First-principles data

[MACE-MPA-0 (machine-learned potential)] SrPd3B (space group Imma, No. 74): unit-cell volume = 377.4 Å³, number of formula units Z = 4
[PBEsol] CoCuSn2 (space group P-3m1, No. 164): unit-cell volume = 69.09 Å³, number of formula units Z = 1
[PET-OMat-S (machine-learned potential)] Al7P3As4 (space group C2, No. 5): unit-cell volume = 625.3 Å³, number of formula units Z = 2
[r2SCAN] Co3Sn2Pd2Ni (space group P-4m2, No. 115): unit-cell volume = 115.3 Å³, number of atoms in the cell = 8
[r2SCAN] A15 Nb3Ge: unit-cell volume (Z = 2) = 136.3 Å³, volume per atom = 17.04 Å³
[rVV10] cubic Na2MoO4: unit-cell volume = 758.2 Å³, number of atoms in the cell = 56, volume per atom = 13.54 Å³
[PBEsol] Na3LiScNbN4 (space group Pm, No. 6): unit-cell volume (Z = 1) = 153.6 Å³, volume per atom = 15.36 Å³
[r2SCAN] La4Ir3 (space group I-43d, No. 220): unit-cell volume (28 atoms) = 725.8 Å³
[r2SCAN] Sn2Ge2O7 (space group C2, No. 5): unit-cell volume (Z = 2) = 287.8 Å³
[r2SCAN] Sc4RhSn4 (space group C2/m, No. 12): unit-cell volume = 805.7 Å³, number of atoms in the cell = 36, volume per atom = 22.38 Å³
[MACE-MPA-0 (machine-learned potential)] beta-NaFeO2-type MgSiN2: unit-cell volume (Z = 4) = 173.8 Å³, volume per atom = 10.86 Å³
[PBEsol] Sr4CaZn (space group P4/mmm, No. 123): unit-cell volume = 249.6 Å³, number of formula units Z = 1
[HSE06] Y3O2 (space group R-3m): unit-cell volume (hexagonal axes, Z = 3) = 270.0 Å³
[PBEsol] pyrite-type SiP2 (space group Pa-3, No. 205): unit-cell volume = 184.3 Å³, number of formula units Z = 4
[PBEsol] TiRh2Sn (space group Immm, No. 71): unit-cell volume (8 atoms) = 122.1 Å³
[PBEsol] Co2Pt2SnSb (space group R3m, No. 160): unit-cell volume (hexagonal axes) = 327.5 Å³, number of atoms in the cell = 18
[r2SCAN] LaW2N3 (space group P4/mmm, No. 123): unit-cell volume = 479.9 Å³, number of atoms in the cell = 36
[PET-OMat-S (machine-learned potential)] FeIr3Sn4 (space group R3, No. 146) (remark: not the ground state): unit-cell volume (hexagonal axes, 24 atoms) = 419.6 Å³, volume per atom = 17.48 Å³
[PET-OMAD-S (machine-learned potential)] Zr3Ag (space group Pm-3n, No. 223): unit-cell volume = 164.1 Å³, number of formula units Z = 2, volume per atom = 20.52 Å³
[PBE] Li2CdSn (space group Fm-3m, No. 225): unit-cell volume (16 atoms) = 300.9 Å³
[r2SCAN] MgHfF6 (space group Fm-3m, No. 225): unit-cell volume = 502.9 Å³, number of formula units Z = 4
[PET-OMAD-S (machine-learned potential)] Ag2CuAl (space group Pmmm, No. 47): unit-cell volume = 59.53 Å³, number of atoms in the cell = 4
[HSE12s] SrIn (space group P63/mmc): unit-cell volume (8 atoms) = 337.4 Å³, volume per atom = 42.17 Å³
[r2SCAN] monoclinic AlNbO4 (space group C2/m, No. 12): unit-cell volume = 282.2 Å³, number of atoms in the cell = 24
[HISS] Pt6CuAgZn (space group Fmm2): unit-cell volume (36 atoms) = 531.7 Å³, volume per atom = 14.77 Å³
[HISS] Sn2Si4C5Ge (space group Pmm2, No. 25): unit-cell volume = 159.1 Å³, number of formula units Z = 1
[r2SCAN] TiNbSn2As2 (space group P4mm, No. 99): unit-cell volume = 119.5 Å³, number of formula units Z = 1
[r2SCAN] HgZn2S3 (space group C2): unit-cell volume (12 atoms) = 237.9 Å³, volume per atom = 19.82 Å³
[PBE] Ga2PN (space group P-4m2, No. 115): unit-cell volume (Z = 1) = 63.88 Å³
[r2SCAN] Fe4NiIr2 (space group C2/c): unit-cell volume = 352.2 Å³, number of atoms in the cell = 28
[r2SCAN] ordered Hf0.5Zr0.5N (space group Pmma, No. 51): unit-cell volume = 94.29 Å³, number of atoms in the cell = 8
[r2SCAN+rVV10] CsRuCu3As2 (space group Pnma, No. 62): unit-cell volume = 548.0 Å³, number of formula units Z = 4